crystal	space group	system	method	remark	result	experimental value
Al9Pd3Sc2	C2/c	-	r2SCAN	-	energy above the convex hull 13 meV atom⁻¹; cohesive energy (E_coh) 4.45 eV per atom; total DOS at the Fermi energy 0.32 per eV per atom; band value of the electronic specific heat coefficient 10.6 mJ/(mol K²); crystallographic density D_x 4.77 g/cm³	-
AgNi4La	P-6m2	-	r2SCAN	-	energy above the convex hull 117 meV atom⁻¹; cohesive energy (E_coh) 4.35 eV per atom; total DOS at the Fermi energy 0.85 per eV per atom; band value of the electronic specific heat coefficient 12.06 mJ/(mol K²); crystallographic density D_x 8.64 g/cm³	-
Ta3NbNi2	Fmm2	-	PBEsol+DMFT	-	coefficient of the T-linear term in the electronic heat capacity 17.592 mJ/(mol K²)	-
CoAg5	P4/mmm	-	PBEsol+DMFT	-	coefficient of the T-linear term in the electronic heat capacity 95.94 mJ/(mol K²)	-
a-Sn0.52Ga0.29Mg0.19O1.665	-	-	r2SCAN+rVV10	a learned potential made the glass	lattice vibrational entropy at room temperature 2.27 k_B per atom; ZPE 69.9 meV atom⁻¹	-
manganese orthostannate (Mn2SnO4)	Imma	-	r2SCAN+U	-	vib. entropy (50 K) 8.4 J/(mol K); vib. entropy (100 K) 32.9 J/(mol K); vib. entropy (200 K) 91.0 J/(mol K); vib. entropy (298 K) 140.7 J/(mol K); vib. entropy (600 K) 248.5 J/(mol K); vib. entropy (1000 K) 334.6 J/(mol K)	-
Mg5CaSb4	P-3m1	-	r2SCAN+rVV10	-	vib. entropy (50 K) 46 J/(mol K); vib. entropy (100 K) 132 J/(mol K); vib. entropy (200 K) 267 J/(mol K); vib. entropy (298 K) 359 J/(mol K); vib. entropy (600 K) 528 J/(mol K); vib. entropy (1000 K) 654 J/(mol K)	-
La6CSe5	C2/m	-	r2SCAN+rVV10	-	energy above the convex hull 0.0 meV atom⁻¹; cohesive energy (E_coh) 5.83 eV per atom; total DOS at the Fermi energy 0.45 per eV per atom; band value of the electronic specific heat coefficient 12.8 mJ/(mol K²); crystallographic density D_x 6.35 g/cm³	-
Tc2Sr2Ge2N	C2/m	-	r2SCAN	-	energy above the convex hull 0.0 meV atom⁻¹; cohesive energy (E_coh) 4.71 eV per atom; total DOS at the Fermi energy 0.44 per eV per atom; band value of the electronic specific heat coefficient 7.21 mJ/(mol K²); crystallographic density D_x 6.20 g/cm³	-
Cu4Pd3Ti2	C2/m	-	r2SCAN	-	energy above the convex hull 40 meV atom⁻¹; cohesive energy (E_coh) 4.49 eV per atom; total DOS at the Fermi energy 0.38 per eV per atom; band value of the electronic specific heat coefficient 7.92 mJ/(mol K²); crystallographic density D_x 9.13 g/cm³	-
Zr2PdH2	I4/mmm	-	r2SCAN	-	energy above the convex hull 61 meV atom⁻¹; cohesive energy (E_coh) 4.62 eV per atom; total DOS at the Fermi energy 0.68 per eV per atom; band value of the electronic specific heat coefficient 7.95 mJ/(mol K²); crystallographic density D_x 7.48 g/cm³	-
a-As0.22Se0.78	-	-	r2SCAN+rVV10	a learned potential made the glass	lattice vibrational entropy at room temperature 5.22 k_B per atom; ZPE 25.2 meV atom⁻¹	-
AlAuNiZr	P-6m2	-	r2SCAN	-	energy above the convex hull 43 meV atom⁻¹; cohesive energy (E_coh) 4.97 eV per atom; total DOS at the Fermi energy 0.52 per eV per atom; band value of the electronic specific heat coefficient 4.88 mJ/(mol K²); crystallographic density D_x 9.44 g/cm³; E_form (SOC) -0.655 eV per atom	-
Co9FeTa2	P4/mmm	-	r2SCAN	-	energy above the convex hull 64 meV atom⁻¹; cohesive energy (E_coh) 5.30 eV per atom; total DOS at the Fermi energy 0.46 per eV per atom; band value of the electronic specific heat coefficient 12.8 mJ/(mol K²); crystallographic density D_x 11.25 g/cm³; E_form (SOC) -0.045 eV per atom	-
Y4CaSi3O13	P63	-	r2SCAN	-	heat capacity C_v at 50 K 52 J/(mol K); heat capacity C_v at 100 K 153 J/(mol K); heat capacity C_v at 200 K 294 J/(mol K); heat capacity C_v at 298 K 372 J/(mol K); heat capacity C_v at 600 K 468 J/(mol K); heat capacity C_v at 1000 K 502 J/(mol K)	-
Sn2GaCa2	C2/m	-	r2SCAN	-	energy above the convex hull 65 meV atom⁻¹; cohesive energy (E_coh) 3.30 eV per atom; total DOS at the Fermi energy 0.36 per eV per atom; band value of the electronic specific heat coefficient 4.20 mJ/(mol K²); crystallographic density D_x 4.76 g/cm³; E_form (SOC) -0.594 eV per atom	-
PtSc2Si2	Immm	-	r2SCAN	-	energy above the convex hull 81 meV atom⁻¹; cohesive energy (E_coh) 5.65 eV per atom; total DOS at the Fermi energy 0.61 per eV per atom; band value of the electronic specific heat coefficient 7.20 mJ/(mol K²); crystallographic density D_x 6.64 g/cm³; E_form (SOC) -1.037 eV per atom	-
LaNi2B2C	I4/mmm	-	PBEsol+DMFT	-	coefficient of the T-linear term in the electronic heat capacity 5.418 mJ/(mol K²)	-
Ti3GaN2	P63/mmc	-	r2SCAN, harmonic	-	band-edge frequency ratio f_upper/f_lower of the first phononic bandgap calculated with r2SCAN (1 if no gap exists) 1.36; ZPVE (r²SCAN) 63.0 meV atom⁻¹; r2SCAN vibrational entropy at 298 K 114.6 J/(mol K)	-
BaAg2Sn2	P4/nmm	-	r2SCAN	-	energy above the convex hull 26 meV atom⁻¹; cohesive energy (E_coh) 3.27 eV per atom; total DOS at the Fermi energy 0.46 per eV per atom; band value of the electronic specific heat coefficient 5.45 mJ/(mol K²); crystallographic density D_x 7.30 g/cm³; E_form (SOC) -0.406 eV per atom	BaAg2Sn2 (ThCr2Si2 type, I4/mmm): density 7.47 g/cm³ (X-ray density, X-ray diffraction)
SnRh3La2	R-3m	-	r2SCAN	-	energy above the convex hull 18 meV atom⁻¹; cohesive energy (E_coh) 5.39 eV per atom; total DOS at the Fermi energy 0.50 per eV per atom; band value of the electronic specific heat coefficient 7.08 mJ/(mol K²); crystallographic density D_x 9.53 g/cm³; E_form (SOC) -0.814 eV per atom	-
NiPb2N2	I4/mmm	on the lattice of Ca2NiN2	PBEsol+DMFT	-	coefficient of the T-linear term in the electronic heat capacity 6.380 mJ/(mol K²)	-
InCu2BS4	I-4	-	r2SCAN	-	vib. entropy (50 K) 24.0 J/(mol K); vib. entropy (100 K) 71.2 J/(mol K); vib. entropy (200 K) 154.4 J/(mol K); vib. entropy (298 K) 218.4 J/(mol K); vib. entropy (600 K) 345.6 J/(mol K); vib. entropy (1000 K) 444.8 J/(mol K)	-
a-Si0.67La0.19Al0.14O1.835	-	-	r2SCAN+rVV10	a learned potential made the glass	lattice vibrational entropy at room temperature 1.97 k_B per atom; ZPE 93.6 meV atom⁻¹	-